Calculated properties

Formula, Space group, Functional, Conventional cell volume (24 atoms) [Å³]
orthorhombic ZrBaO₂F₂, Cmc2₁, DFT-r2SCAN, 381.8